According to HSE, trigonal Ge2Te3 [P-31m, No. 162] has a calculated E_gap of 0.00 eV.